Computed values

* CaIn2Se4 in R-3m: r2SCAN+rVV10 cell volume (hexagonal axes, 21 atoms) 538.9 Å³, volume per atom 25.66 Å³
* W3Ge in Pm-3n, No. 223: r2SCAN meta-GGA conventional cell volume 122.7 Å³, number of formula units Z 2